β-Si3N4 (space group P63/m), B on Si's site next to O on N's site | HSE06 (remark: the host may rearrange around O_N(-1)) | binding energy (positive if they attract) (B_Si(-1) + O_N(-1) → B_Si–O_N(-2)): -0.36 eV
orthorhombic CaSr3Sb2 (space group #71) | r2SCAN+rVV10 | formation energy: -1.08 eV per atom
hexagonal Ga2TeSe (space group #187) | LDA | hole mass (harmonic mean over directions): 0.121 m_e | energy relative to the P63mc order: -0.020 meV/atom
triclinic WNa4O5 (space group #2) | HSE06 | calculated least direct gap: 5.06 eV | calculated band gap with spin-orbit coupling: 4.98 eV
ZrCr2 on top of AlN (0001) | r2SCAN with HSE06 band edges (remark: this method failed its lab check) | electron barrier: 2.96 eV | hole barrier: 2.65 eV
tetragonal Sn6Co4Sm (space group #121), (001) surface | r2SCAN+rVV10 | surface energy: 1.08 J/m²
rhombohedral Al3Ga2P2Sb3 (space group #160), pressure: 6 GPa | r²SCAN | lowest optical phonon at the zone centre (negative if imaginary): 35.81 cm⁻¹
monoclinic La5PTe5 (space group #12) | r2SCAN+rVV10 | colour CIELAB (L*): 58 | colour CIELAB (a*): 0.00 | colour CIELAB (b*): -4 | colour CIELAB (C*): 4
bromellite (BeO), defect pair of a vacancy on the Be sublattice and F replacing O | HSE06 | binding energy (positive if they attract) (Fermi level at the valence band's top): 0.25 eV | binding energy (positive if they attract) (Fermi level at mid-gap): 2.44 eV | binding energy (positive if they attract) (between neutral defects): 8.29 eV
rhombohedral FeMnF6 (space group #148), with the lattice vectors of MnNiF6 | r²SCAN | net magnetic moment: 1.12 μB per atom
tetragonal In8CuY2 (space group #123) | r²SCAN | unscreened plasma energy of free electrons: 4.98 eV | least unscreened plasma energy over polarisations: 4.21 eV | lowest plasmon: 11.99 eV | plasmonic quality −ε1/ε2 at 633 nm: 0.62 | sunlight absorbed by an opaque piece: 28 % | daylight through a 10 nm film: 16 %
rhombohedral AuZnO2 (space group #166) | r²SCAN | net magnetic moment: 0.00 μB per atom